Calculated properties

Compound, Symmetry, System, experiment, Theory, Remark, Result
AcFeSiH, No. 129, -, -, r²SCAN, -, crystal density 7.10 g/cm3; ΔE vs. competing phases 20 meV/atom; cohesion energy 4.33 eV atom⁻¹; DOS at E_F 0.13 per eV per atom
CuAu6Sn, No. 12, -, -, r²SCAN, -, resistivity–mean free path product along the worst axis 18.1 ×10⁻¹⁶ Ω m²
delta′-NbN, -, -, NbN (phase not stated): formation enthalpy = -59 kcal/mol (298 K), r²SCAN, -, formation enthalpy -1.3 eV atom⁻¹
Hg2Zn3S5, Imm2, "(100) surface, 5.9 Å film", -, r²SCAN, -, surface ionization energy 6.1 eV
Hg3O2Cl2, No. 14, -, -, r²SCAN, -, optical dielectric constant 5.65; ionic contribution to the dielectric constant 9.37; index of refraction (n) 2.38; Δn 0.087; reflectance R (hν < E_g) 0.166; electronic part of the polarisability (α_el) 20.1 Å³ per formula unit
Sc4Ir3Al, P4/mmm, -, -, r²SCAN, -, unscreened free-carrier plasma energy ħω_p 3.45 eV; lowest principal unscreened plasma frequency 2.78 eV; lowest plasmon frequency 13.49 eV; plasmonic quality factor −ε_1/ε_2 at 633 nm 0.40; solar absorptance α_s (opaque) 44 %; luminous transmittance T_lum for a 10 nm thin film 41 %
BaPb7Si4O16, No. 6, -, -, WC, doubtful: it includes the strain energy of another functional's geometry, formation enthalpy -2.0 eV atom⁻¹
α-Na2UO4, -, T = 300 K, -, r²SCAN, -, lattice thermal conductivity κ_L 4.1 W m-1 K-1; monoisotopic lattice thermal conductivity 4.1 W m-1 K-1; lattice contribution to the thermal conductivity with 100 nm grains 3.5 W m-1 K-1; phonon thermal diffusivity D_ph 1.7 mm²/s; C_V/V 2.48 MJ/(m³ K); heat-capacity-weighted anharmonic linewidth-to-frequency ratio in percent 3.7
La2Mg12Pt7, No. 174, -, -, r²SCAN, -, formation enthalpy -0.8 eV atom⁻¹
VWSe2S2, No. 187, T = 600 K, -, r2SCAN+rVV10, -, frequency ω at which the normalized cumulative κ_L reaches 50% 91 cm^-1; frequency ω at which the normalized cumulative κ_L reaches 90% 138 cm^-1
BaVN2, No. 64, positive charge carriers (holes), -, r2SCAN + SOC, "The undoped crystal's own electrons and holes change the coefficient by 10 μV/K or more up to 10¹⁸ per cm³ at 300 K, up to 10²⁰ at 600 K and up to 10²¹ at 900 K, and the second set's often at heavier doping and lower temperature too. Those values, of which some even have their sign reversed, hang on the gap, and on giving electrons and holes the same relaxation time. r2SCAN usually makes a gap too narrow", 600 K Seebeck coefficient when doped to 1e+18 carriers per cubic centimeter -52 uV/K; 600 K Seebeck coefficient when doped to 1e+19 carriers per cubic centimeter 14 uV/K; 600 K Seebeck coefficient when doped to 1e+20 carriers per cubic centimeter 237 uV/K; 600 K Seebeck coefficient when doped to 1e+21 carriers per cubic centimeter 134 uV/K
ZnGa2ZrN4, No. 82, -, -, r2SCAN+D3(BJ), doubtful, harmonic average of the effective mass of holes over crystal directions 1.064 m_e